First-principles data

Calculations on RbPdCrF6 in Imma with r²SCAN+U yield a cell volume V of 567.7 Å³ and a number of formula units Z of 4. With r²SCAN, we obtain for YMg5Au2 in Immm a unit cell volume (16 atoms) of 347.7 Å³.